Simulation summary

YRh3B2 (space group P6/mmm) / r2SCAN meta-GGA / resistivity rise at 300 K 0.37 % per K / resistivity at 77 K 5.6 μΩ cm / resistivity of 8nm wire along best of three axes at 300 K 18 μΩ cm / current weighted mean free path at 300 K 5.0 nm / Drude lifetime at 300 K 6.6 fs / electronic thermal conductivity by Wiedemann Franz at 300 K 24 W/(m K)
rhombohedral Sn5 Te6 (space group No. 166) / PBEsol + spin-orbit coupling / resistivity rise at 300 K 0.34 % per K / resistivity at 77 K 17 μΩ cm / resistivity of 8nm wire along best of three axes at 300 K 110 μΩ cm / current weighted mean free path at 300 K 4.1 nm / Drude lifetime at 300 K 7.4 fs / electronic thermal conductivity by Wiedemann Franz at 300 K 9.6 W/(m K)
tetragonal Ni4 P2 Y1 (space group No. 136) / r2SCAN meta-GGA / resistivity rise at 300 K 0.38 % per K / resistivity at 77 K 5.7 μΩ cm / resistivity of 8nm wire along best of three axes at 300 K 50 μΩ cm / current weighted mean free path at 300 K 3.7 nm / Drude lifetime at 300 K 14 fs / electronic thermal conductivity by Wiedemann Franz at 300 K 15 W/(m K)
orthorhombic Cu1 Ge4 La2 Pd1 (space group No. 38) / r2SCAN meta-GGA / resistivity rise at 300 K 0.35 % per K / resistivity at 77 K 9.9 μΩ cm / resistivity of 8nm wire along best of three axes at 300 K 63 μΩ cm / current weighted mean free path at 300 K 5.4 nm / Drude lifetime at 300 K 8.8 fs / electronic thermal conductivity by Wiedemann Franz at 300 K 14 W/(m K)